DFT results

C₂₆H₂₆BrN₃O₃ (P1) | r2SCAN+rVV10 | mean atoms-in-molecules (AIM) basin volume for C: 9.4 Å3 | mean atoms-in-molecules (AIM) basin volume for H: 6.3 Å3 | mean atoms-in-molecules (AIM) basin volume for O: 14.5 Å3 | mean atoms-in-molecules (AIM) basin volume for N: 19.6 Å3 | mean atoms-in-molecules (AIM) basin volume for Br: 36.1 Å3
CuSO4 (Pnma), at 300 K | DFT-r2SCAN | median mean free path of heat-carrying phonons: 12 nm | thermal-conductivity-weighted median phonon group velocity: 2.7 km/s | median phonon lifetime (heat-carrying modes): 3.9 ps
Ba₂Pt₃Si₅ (barium platinum silicide) (Ibam) | DFT-r2SCAN | calculated band gap with SOC: 0.00 eV
Heusler TaNi₂Al, +1% biaxial strain in the (001) plane | DFT-r2SCAN (remark: without LO-TO splitting) | highest Γ-point phonon frequency: 315 cm-1
WMoS2Te2 (R3m) | HSE06+D3(BJ) | calculated energy band gap: 0.60 eV
ordered Cs₀.₅K₀.₅SnAs (P3m1) | DFT-r2SCAN | bulk elastic modulus: 28 GPa
thallium tribromide (C2/m) | r2SCAN+rVV10 | 1L electron affinity: 5.39 eV | monolayer thickness t (top to bottom atomic plane): 3.21 Å | lattice strain on going from bulk to free-standing monolayer: 0.0 % | interlayer d-spacing of the bulk: 6.32 Å | distance of closest approach between atoms of different layers: 3.83 Å
CuPS3 (P42/mnm), +1.2% uniaxial strain along [001] | DFT-PBEsol (remark: without LO-TO splitting) | highest Γ-point phonon frequency: 558 cm-1
In₂Ga₂N₃Sb (R3m), at 4 GPa | DFT (LDA) | DOS within ~0.2 eV of EF: 0.159 states/eV per atom
Cs2LiFe(CN)6 (Fm-3m) | r2SCAN shifted to the HSE06 gap | n(0): 1.66 | clamped-ion dielectric permittivity ε(∞): 2.76 | n at 589 nm: 1.69 | Abbe number (νd): 27 | energy at which direct absorption first reaches 1 per micrometre: 3.10 eV | calculated energy difference ΔE (absorption onset minus band gap): 0.27 eV
La4IrS3 (Cmmm) | r2SCAN+rVV10 | enthalpy of formation: -2.00 eV atom⁻¹
schafarzikite-type zinc antimonite, zinc interstitial | DFT-HSE06 (remark: further charges may be stable) | transition level ε(2+/0) measured from the VBM: 2.12 eV | transition level ε(2+/0) measured down from the CBM: 1.50 eV
Au₃NbTe₄ (gold niobium telluride) (P4̄3m), hydrogen interstitial defect | DFT-HSE06 | transition level ε(+/−) measured from the VBM: 0.38 eV | transition level ε(+/−) measured down from the CBM: 1.20 eV
CaScSb₂ (calcium scandium antimonide) (I4/mmm), +3.6% biaxial strain in the (001) plane | DFT-HSE06 | calculated energy band gap: 0.00 eV
BaIrV₂O₈ (barium iridium vanadium oxide) (P3̄) | DFT-r2SCAN | V quadrupolar coupling constant CQ (absolute value): 1.67 MHz | highest zero-field quadrupole resonance frequency of the V nuclei: 0.358 MHz
MgHfSe3 (Cmc21) | r2SCAN+rVV10 | hole DOS mass mdh: 1.9 m0 | effective valence band density of states (300 K): 6.7e+19 cm^-3 | splitting of the top two valence bands: 0.02 eV